Q: What does Boltzmann equation in r2SCAN+rVV10 give for tetragonal Cd5SeS4 (I-4, No. 82) (temperature: 300)?
A: The average lattice thermal conductivity at 300 K from the Boltzmann transport equation with r2SCAN is 7.85 W/mK, the 300 K lattice thermal conductivity (LTC) in the lowest-κ direction from r2SCAN Boltzmann transport calculations is 6.85 W/mK, the κph anisotropy ratio (max/min, 300 K, r2SCAN-BTE) is 1.22, the r2SCAN BTE mode-averaged phonon linewidth normalized by frequency at 300 K is 1.43 % and the r2SCAN BTE coherent share of κ_lat at 300 K is 1.70 %.